Simulation summary

## BaSe3 in C2/m
r2SCAN+rVV10 results
unit-cell volume: 231.2 Å³
number of formula units Z: 2

## NiCo8MoTa2 in P3m1
PET-OMat-S (machine-learned potential) results
unit-cell volume (Z = 1): 145.1 Å³

## Nb2TaAsP2 in Imm2
GGA-PBEsol results
unit-cell volume: 385.0 Å³
number of atoms in the cell: 24

## TaGaSr2N4 in P4mm
PET-OMat-S (machine-learned potential) results
unit-cell volume: 123.6 Å³
number of formula units Z: 1
volume per atom: 15.45 Å³

## AlInB2N4 in I-42m
GGA-PBEsol results
unit-cell volume: 143.4 Å³
number of formula units Z: 2

## Pb3CdS4 in R-3m
PET-MAD-S 1.6 (machine-learned potential) results
unit-cell volume (hexagonal axes): 599.4 Å³
number of formula units Z: 3

## Cd2Zn2Pd4Pt3NiSc4 in Fmm2
r²SCAN results
unit-cell volume (64 atoms): 1035 Å³

## Ge6Se5Te in C2/m
PET-OMAD-S (machine-learned potential) results
unit-cell volume: 533.1 Å³
number of formula units Z: 2

## Mg5Bi2Sb8 in I4122
r2SCAN+rVV10 results
unit-cell volume (Z = 4): 1868 Å³
volume per atom: 31.14 Å³

## Ga6AgCa2 in C2/m
r²SCAN results
unit-cell volume: 358.2 Å³
number of atoms in the cell: 18
volume per atom: 19.90 Å³

## WTaO4 in Cm
r2SCAN+D3(BJ) results
unit-cell volume: 142.3 Å³
number of atoms in the cell: 12

## ScMnCo in Imma
r²SCAN results
unit-cell volume: 180.4 Å³
number of formula units Z: 4